When the Bi₂O₃ (010) [P2₁/c]/ZnS (110) [F-43m] heterojunction is calculated with r2SCAN+rVV10 with HSE06 band edges, the valence offset (film less substrate) is -0.169 eV and the conduction offset (film less substrate) is -0.512 eV.